{"formula": "La-Ni-In compound La2Ni2In3", "sg": "C2/m, no. 12", "xc": "r2SCAN", "elastic constant (C11) [GPa]": 95.2, "elastic constant (C12) [GPa]": 60.1, "elastic constant (C13) [GPa]": 59.7, "elastic constant (C22) [GPa]": 106, "elastic constant (C23) [GPa]": 67.3, "elastic constant (C33) [GPa]": 97.3}
{"formula": "tantalum niobium manganese boride (TaNbMnB4)", "sg": "Imm2, no. 44", "xc": "r2SCAN", "states at the Fermi level per eV per atom of its element (Ta 5d)": 0.43, "states at the Fermi level per eV per atom of its element (Nb 4d)": 0.41, "states at the Fermi level per eV per atom of its element (Mn 3d)": 0.54, "states at the Fermi level per eV per atom of its element (B 2p)": 0.062}
{"formula": "Ca5Sb3F", "sg": "I4/mcm", "xc": "r2SCAN+rVV10", "hole mass (in the ab plane) [m_e]": 0.26, "hole mass (along c) [m_e]": 1.3}
{"formula": "La-Co-Zn-Cd compound La4Co2ZnCd2", "sg": "Pm, no. 6", "case": "+1.5% biaxial strain in the (001) plane", "xc": "r2SCAN", "volume [Å³ per atom]": 25}